Computed values

ZnNiO3 (R-3), temperature: 300
functional: Boltzmann equation in PET-MAD, on a structure that the potential relaxed and DFT didn't
orientationally averaged κph at T = 300 K from the BTE with MLIP force constants: 10.56 W/m·K
κL along the highest-κL direction (BTE, MLIP, 300 K): 11.76 W/m·K
phonon thermal conductivity κph in the direction where it is lowest, from the Boltzmann equation with an ML potential at 300 K: 8.16 W/m·K
κL,max/κL,min at 300 K (MLIP, BTE): 1.44
orientation-averaged phonon thermal conductivity at 300 K excluding phonon-isotope scattering (BTE with MLIP force constants): 10.81 W/m·K
average fractional linewidth Γ/ω at T = 300 K from the phonon BTE with an ML potential: 1.29 %

Sm2NiCoO6 (P21/c), temperature: 300
functional: Boltzmann equation in PET-OMat, on a structure that the potential relaxed and DFT didn't
remark: without scattering by spins
orientationally averaged κph at T = 300 K from the BTE with MLIP force constants: 4.99 W/m·K
κL along the highest-κL direction (BTE, MLIP, 300 K): 5.65 W/m·K
phonon thermal conductivity κph in the direction where it is lowest, from the Boltzmann equation with an ML potential at 300 K: 4.32 W/m·K
κL,max/κL,min at 300 K (MLIP, BTE): 1.31
orientation-averaged phonon thermal conductivity at 300 K excluding phonon-isotope scattering (BTE with MLIP force constants): 5.07 W/m·K
a-axis lattice thermal conductivity at 300 K (BTE, machine-learned potential): 5.02 W/m·K

Ba4ZrO6 (R-3c), temperature: 300
functional: Boltzmann equation in PET-MAD, on a structure that the potential relaxed and DFT didn't
orientationally averaged κph at T = 300 K from the BTE with MLIP force constants: 1.45 W/m·K
κL along the highest-κL direction (BTE, MLIP, 300 K): 1.89 W/m·K
phonon thermal conductivity κph in the direction where it is lowest, from the Boltzmann equation with an ML potential at 300 K: 1.23 W/m·K
κL,max/κL,min at 300 K (MLIP, BTE): 1.53
orientation-averaged phonon thermal conductivity at 300 K excluding phonon-isotope scattering (BTE with MLIP force constants): 1.45 W/m·K
average fractional linewidth Γ/ω at T = 300 K from the phonon BTE with an ML potential: 4.60 %

MgZn2O3 (P63mc), temperature: 300
functional: Boltzmann equation in PET-MAD, on a structure that the potential relaxed and DFT didn't
orientationally averaged κph at T = 300 K from the BTE with MLIP force constants: 38.15 W/m·K
κL along the highest-κL direction (BTE, MLIP, 300 K): 42.30 W/m·K
phonon thermal conductivity κph in the direction where it is lowest, from the Boltzmann equation with an ML potential at 300 K: 29.85 W/m·K
κL,max/κL,min at 300 K (MLIP, BTE): 1.42
orientation-averaged phonon thermal conductivity at 300 K excluding phonon-isotope scattering (BTE with MLIP force constants): 41.83 W/m·K
average fractional linewidth Γ/ω at T = 300 K from the phonon BTE with an ML potential: 0.79 %

NaCu3Sn2O6 (C2/m), temperature: 300
functional: Boltzmann equation in PET-MAD, on a structure that the potential relaxed and DFT didn't
orientationally averaged κph at T = 300 K from the BTE with MLIP force constants: 12.81 W/m·K
κL along the highest-κL direction (BTE, MLIP, 300 K): 22.12 W/m·K
phonon thermal conductivity κph in the direction where it is lowest, from the Boltzmann equation with an ML potential at 300 K: 6.97 W/m·K
κL,max/κL,min at 300 K (MLIP, BTE): 3.17
orientation-averaged phonon thermal conductivity at 300 K excluding phonon-isotope scattering (BTE with MLIP force constants): 13.06 W/m·K
average fractional linewidth Γ/ω at T = 300 K from the phonon BTE with an ML potential: 1.54 %